DFT results

* Pd4Au3In2 (space group C2/m): HSEsol unit-cell volume 293.4 Å³, number of atoms in the cell 18
* Ag8SnSe6 (space group Pmn21): r2SCAN meta-GGA (remark: it relaxed far from the starting structure) volume of the unit cell (30 atoms) 696.9 Å³
* Li4Be2P2Se (space group P-3m1): HSE06+D3 cell volume 121.3 Å³, number of formula units Z 1
* Na2Mg(SO4)2·16H2O (space group P-1): r2SCAN+rVV10 unit-cell volume 544.7 Å³, number of atoms in the cell 61
* L12 TiPd3 (space group Pm-3m): WC volume of the unit cell 57.99 Å³, number of formula units Z 1
* CaHfPt2 (space group P4/mmm): HSE06 hybrid DFT conventional cell volume (Z = 1) 80.96 Å³, volume per atom 20.24 Å³
* CoAl4 (space group R-3m): PET-OMat-S (machine-learned potential) conventional cell volume (hexagonal axes) 221.2 Å³, number of atoms in the cell 15
* Zn3InN3 (space group P63/mmc): r2SCAN meta-GGA cell volume 166.9 Å³, number of formula units Z 2
* NbNiSi (space group P4/nmm): r2SCAN meta-GGA volume of the unit cell (Z = 2) 80.86 Å³
* Ba12Pt5As (space group C2/m): r2SCAN+rVV10 volume of the unit cell (36 atoms) 1649 Å³
* B2 NiAl (space group Pm-3m): EAM (force field) unit-cell volume 26.68 Å³, number of atoms in the cell 2
* Fe5CoB2 (space group I4/mcm): r2SCAN meta-GGA unit cell volume 321.9 Å³, number of formula units Z 4, volume per atom 10.06 Å³